DFT results

Q: What does r2SCAN+rVV10 give for R-3m RbDyS2(10-11) on Pnnm In4Se3(100)?
A: The work of separation is 0.64 J/m², the shortest distance across is 2.53 Å and the interface dipole is -1.94 eV.